DFT results

PBEsol gives GaRe$_{3}$ (Cmcm) a conventional cell volume of 234.7 Å³ and a number of formula units Z of 4.
r2SCAN gives InCdBaLiSe$_{4}$ (I-4) a unit cell volume of 450.7 Å³ and a number of formula units Z of 2.
r2SCAN predicts that AuMg$_{3}$ (P6$_{3}$/mmc) has a unit cell volume of 151.5 Å³, a number of formula units Z of 2 and a volume per atom of 18.94 Å³.
rMS-RPBEl predicts that AgRbSiF$_{6}$ (P312) has a unit-cell volume (9 atoms) of 175.4 Å³ and a volume per atom of 19.48 Å³.
r2SCAN predicts that PtRh$_{2}$Fe (P4/mmm) has a unit cell volume (Z = 1) of 55.44 Å³.
r2SCAN+rVV10 gives HfWSe4 (P-3m1) a cell volume V of 272.8 Å³ and a number of atoms in the cell of 12.
HSE06 predicts that LuCu5S4 (R3m) has a unit cell volume (hexagonal axes) of 1490 Å³, a number of atoms in the cell of 90 and a volume per atom of 16.55 Å³.
PBEsol predicts that Pd$_{2}$NiCo$_{3}$Fe$_{2}$ (P-1) has a volume of the conventional unit cell of 94.62 Å³ and a number of atoms in the cell of 8.
MACE-MPA-0 (machine-learned potential) predicts that Mg4ZnSe5 (R-3m) has a volume of the conventional unit cell (hexagonal axes) of 615.6 Å³ and a number of formula units Z of 3.
PBE gives Ge (P4$_{3}$2$_{1}$2) a unit cell volume (12 atoms) of 259.2 Å³.
PBEsol gives SrCa3Mg8 (P3m1) a cell volume V of 339.8 Å³ and a number of formula units Z of 1.
mBEEF predicts that Ba2Sc2O5 (P4/mmm) has a volume of the conventional unit cell (9 atoms) of 143.7 Å³ and a volume per atom of 15.97 Å³.
PBE predicts that In$_{3}$Li (P6$_{3}$/mmc) has a volume of the conventional unit cell of 190.9 Å³ and a number of atoms in the cell of 8.
HSE06 predicts that SrGeF$_{6}$ (Fm-3m) has a volume of the conventional unit cell of 598.3 Å³ and a number of atoms in the cell of 32.
r2SCAN+rVV10 predicts that Ba$_{3}$OSe$_{2}$ (C2/c) has a cell volume V of 1557 Å³ and a number of atoms in the cell of 48.
r2SCAN gives Al$_{2}$Ge$_{2}$Se$_{3}$S (Fmm2) a conventional cell volume (32 atoms) of 735.6 Å³ and a volume per atom of 22.99 Å³.